Simulation summary

With DFT-r2SCAN, we obtain for ZrNi4Ge2 (P42/mnm) a PDOS(EF) of zirconium 4d orbitals per eV per atom of Zr of 0.92, a PDOS(EF) of nickel 3d orbitals per eV per atom of Ni of 0.80, a PDOS(EF) of germanium 4s orbitals per eV per atom of Ge of 0.025 and a PDOS(EF) of germanium 4p orbitals per eV per atom of Ge of 0.38.
Calculations on La2Pt3ZnAl4 (P-4m2) with DFT-r2SCAN yield a PDOS(EF) of lanthanum 5d orbitals per eV per atom of La of 1.09, a PDOS(EF) of lanthanum 4f orbitals per eV per atom of La of 0.10, a PDOS(EF) of platinum 5d orbitals per eV per atom of Pt of 0.30, a PDOS(EF) of zinc 3d orbitals per eV per atom of Zn of 0.017 and a PDOS(EF) of aluminum 3p orbitals per eV per atom of Al of 0.73.
With DFT-r2SCAN, we obtain for Ca3Pd2Ag (P4/mmm) a PDOS(EF) of calcium 3d orbitals per eV per atom of Ca of 0.25, a PDOS(EF) of palladium 4d orbitals per eV per atom of Pd of 0.073 and a PDOS(EF) of silver 4d orbitals per eV per atom of Ag of 0.022.
Calculations on LaPtAl (Pbcm) with DFT-r2SCAN yield a PDOS(EF) of lanthanum 5d orbitals per eV per atom of La of 0.91, a PDOS(EF) of lanthanum 4f orbitals per eV per atom of La of 0.10, a PDOS(EF) of platinum 5d orbitals per eV per atom of Pt of 0.20 and a PDOS(EF) of aluminum 3p orbitals per eV per atom of Al of 0.35.
With DFT-r2SCAN, we obtain for La4Pt3Si (Pmm2) a PDOS(EF) of lanthanum 5d orbitals per eV per atom of La of 0.77, a PDOS(EF) of lanthanum 4f orbitals per eV per atom of La of 0.088, a PDOS(EF) of platinum 5d orbitals per eV per atom of Pt of 0.11 and a PDOS(EF) of silicon 3p orbitals per eV per atom of Si of 0.36.
Calculations on V3IrPt2 (P4/mmm) with DFT-r2SCAN yield a PDOS(EF) of vanadium 3d orbitals per eV per atom of V of 0.94, a PDOS(EF) of iridium 5d orbitals per eV per atom of Ir of 0.40 and a PDOS(EF) of platinum 5d orbitals per eV per atom of Pt of 0.20.
With DFT-r2SCAN, we obtain for Mg5Rh4Ag (P4/mmm) a PDOS(EF) of rhodium 4d orbitals per eV per atom of Rh of 0.51 and a PDOS(EF) of silver 4d orbitals per eV per atom of Ag of 0.022.
With DFT-r2SCAN, we obtain for HfZrFeCu (F-43m) a PDOS(EF) of hafnium 5d orbitals per eV per atom of Hf of 0.73, a PDOS(EF) of zirconium 4d orbitals per eV per atom of Zr of 0.72, a PDOS(EF) of iron 3d orbitals per eV per atom of Fe of 0.58 and a PDOS(EF) of copper 3d orbitals per eV per atom of Cu of 0.17.
With DFT-r2SCAN, we obtain for Sc3Mg4Pd4 (Immm) a PDOS(EF) of scandium 3d orbitals per eV per atom of Sc of 0.93 and a PDOS(EF) of palladium 4d orbitals per eV per atom of Pd of 0.11.
Calculations on PuAu2Si2 (I4/mmm) with DFT-r2SCAN yield a PDOS(EF) of plutonium 6d orbitals per eV per atom of Pu of 0.36, a PDOS(EF) of plutonium 5f orbitals per eV per atom of Pu of 2.25, a PDOS(EF) of gold 5d orbitals per eV per atom of Au of 0.083 and a PDOS(EF) of silicon 3p orbitals per eV per atom of Si of 0.19.
Calculations on Ti6AuAl5 (P2/m) with DFT-r2SCAN yield a PDOS(EF) of titanium 3d orbitals per eV per atom of Ti of 0.88, a PDOS(EF) of gold 5d orbitals per eV per atom of Au of 0.078 and a PDOS(EF) of aluminum 3p orbitals per eV per atom of Al of 0.13.
Calculations on Y2CuSn6 (Cmmm) with DFT-r2SCAN yield a PDOS(EF) of yttrium 4d orbitals per eV per atom of Y of 0.36, a PDOS(EF) of copper 3d orbitals per eV per atom of Cu of 0.070, a PDOS(EF) of tin 5s orbitals per eV per atom of Sn of 0.043 and a PDOS(EF) of tin 5p orbitals per eV per atom of Sn of 0.23.
Calculations on HfNi3Zn9 (C2/m) with DFT-r2SCAN yield a PDOS(EF) of hafnium 5d orbitals per eV per atom of Hf of 1.18, a PDOS(EF) of nickel 3d orbitals per eV per atom of Ni of 0.45 and a PDOS(EF) of zinc 3d orbitals per eV per atom of Zn of 0.009.
With DFT-r2SCAN, we obtain for Cu5Ga (R32) a PDOS(EF) of copper 3d orbitals per eV per atom of Cu of 0.092, a PDOS(EF) of gallium 4s orbitals per eV per atom of Ga of 0.080 and a PDOS(EF) of gallium 4p orbitals per eV per atom of Ga of 0.42.
With DFT-r2SCAN, we obtain for YCrFeSi2 (I-4m2) a PDOS(EF) of yttrium 4d orbitals per eV per atom of Y of 0.36, a PDOS(EF) of chromium 3d orbitals per eV per atom of Cr of 0.63, a PDOS(EF) of iron 3d orbitals per eV per atom of Fe of 0.57 and a PDOS(EF) of silicon 3p orbitals per eV per atom of Si of 0.10.
Calculations on Sr3Pt4Zn7 (C2/m) with DFT-r2SCAN yield a PDOS(EF) of strontium 4d orbitals per eV per atom of Sr of 0.51, a PDOS(EF) of platinum 5d orbitals per eV per atom of Pt of 0.20 and a PDOS(EF) of zinc 3d orbitals per eV per atom of Zn of 0.007.
Calculations on La2PtSi3 (Fmmm) with DFT-r2SCAN yield a PDOS(EF) of lanthanum 5d orbitals per eV per atom of La of 1.09, a PDOS(EF) of lanthanum 4f orbitals per eV per atom of La of 0.083, a PDOS(EF) of platinum 5d orbitals per eV per atom of Pt of 0.25 and a PDOS(EF) of silicon 3p orbitals per eV per atom of Si of 0.24.
With DFT-r2SCAN, we obtain for Ba2MgCuZn2 (Ibam) a PDOS(EF) of barium 5d orbitals per eV per atom of Ba of 1.20, a PDOS(EF) of copper 3d orbitals per eV per atom of Cu of 0.093 and a PDOS(EF) of zinc 3d orbitals per eV per atom of Zn of 0.006.
Calculations on La2CoIr3Ge4 (P-4m2) with DFT-r2SCAN yield a PDOS(EF) of lanthanum 5d orbitals per eV per atom of La of 0.62, a PDOS(EF) of lanthanum 4f orbitals per eV per atom of La of 0.085, a PDOS(EF) of cobalt 3d orbitals per eV per atom of Co of 0.72, a PDOS(EF) of iridium 5d orbitals per eV per atom of Ir of 0.47, a PDOS(EF) of germanium 4s orbitals per eV per atom of Ge of 0.039 and a PDOS(EF) of germanium 4p orbitals per eV per atom of Ge of 0.36.
With DFT-r2SCAN, we obtain for RhPd2AgIn4 (R-3m) a PDOS(EF) of rhodium 4d orbitals per eV per atom of Rh of 0.89, a PDOS(EF) of palladium 4d orbitals per eV per atom of Pd of 0.23, a PDOS(EF) of silver 4d orbitals per eV per atom of Ag of 0.039, a PDOS(EF) of indium 5s orbitals per eV per atom of In of 0.099 and a PDOS(EF) of indium 5p orbitals per eV per atom of In of 0.32.
Calculations on Cu5Ge (Cmmm) with DFT-r2SCAN yield a PDOS(EF) of copper 3d orbitals per eV per atom of Cu of 0.10, a PDOS(EF) of germanium 4s orbitals per eV per atom of Ge of 0.069 and a PDOS(EF) of germanium 4p orbitals per eV per atom of Ge of 0.54.
With r²SCAN+rVV10, we obtain for Fr4CuSb2Cl12 (C2/m) a PDOS(EF) of copper 3d orbitals per eV per atom of Cu of 0.70, a PDOS(EF) of antimony 5s orbitals per eV per atom of Sb of 0.12, a PDOS(EF) of antimony 5p orbitals per eV per atom of Sb of 0.022 and a PDOS(EF) of chlorine 3p orbitals per eV per atom of Cl of 0.092.
Calculations on Tl3InSn3S8 (R-3m) with r²SCAN+rVV10 yield a PDOS(EF) of sulfur 3p orbitals per eV per atom of S of 0.42.
Calculations on Y2IrGa2 (C2/m) with DFT-r2SCAN yield a PDOS(EF) of yttrium 4d orbitals per eV per atom of Y of 0.54, a PDOS(EF) of iridium 5d orbitals per eV per atom of Ir of 0.33, a PDOS(EF) of gallium 4s orbitals per eV per atom of Ga of 0.021 and a PDOS(EF) of gallium 4p orbitals per eV per atom of Ga of 0.40.
With DFT-r2SCAN, we obtain for ScNiIr (Imma) a PDOS(EF) of scandium 3d orbitals per eV per atom of Sc of 0.58, a PDOS(EF) of nickel 3d orbitals per eV per atom of Ni of 0.91 and a PDOS(EF) of iridium 5d orbitals per eV per atom of Ir of 0.73.
With DFT-r2SCAN, we obtain for Ca2Pd2Ag (C2/c) a PDOS(EF) of calcium 3d orbitals per eV per atom of Ca of 0.22, a PDOS(EF) of palladium 4d orbitals per eV per atom of Pd of 0.095 and a PDOS(EF) of silver 4d orbitals per eV per atom of Ag of 0.034.
Calculations on Zr2Ni (Pnma) with DFT-r2SCAN yield a PDOS(EF) of zirconium 4d orbitals per eV per atom of Zr of 0.76 and a PDOS(EF) of nickel 3d orbitals per eV per atom of Ni of 0.36.
With r²SCAN+rVV10, we obtain for LaYSb (I4/mmm) a PDOS(EF) of lanthanum 5d orbitals per eV per atom of La of 0.90, a PDOS(EF) of lanthanum 4f orbitals per eV per atom of La of 0.076, a PDOS(EF) of yttrium 4d orbitals per eV per atom of Y of 0.91, a PDOS(EF) of antimony 5s orbitals per eV per atom of Sb of 0.008 and a PDOS(EF) of antimony 5p orbitals per eV per atom of Sb of 0.082.
With DFT-r2SCAN, we obtain for La2MnCuAs2O2 (P-4m2) a PDOS(EF) of oxygen 2p orbitals per eV per atom of O of 0.022.
Calculations on Sc8Ni2Al (C2/m) with DFT-r2SCAN yield a PDOS(EF) of scandium 3d orbitals per eV per atom of Sc of 0.87, a PDOS(EF) of nickel 3d orbitals per eV per atom of Ni of 0.23 and a PDOS(EF) of aluminum 3p orbitals per eV per atom of Al of 0.24.
Calculations on ZrIr3Al2 (P4/mmm) with DFT-r2SCAN yield a PDOS(EF) of zirconium 4d orbitals per eV per atom of Zr of 0.60, a PDOS(EF) of iridium 5d orbitals per eV per atom of Ir of 0.22 and a PDOS(EF) of aluminum 3p orbitals per eV per atom of Al of 0.099.
With DFT-r2SCAN, we obtain for Y3Zn9Sn2 (Immm) a PDOS(EF) of yttrium 4d orbitals per eV per atom of Y of 0.91, a PDOS(EF) of zinc 3d orbitals per eV per atom of Zn of 0.011, a PDOS(EF) of tin 5s orbitals per eV per atom of Sn of 0.022 and a PDOS(EF) of tin 5p orbitals per eV per atom of Sn of 0.25.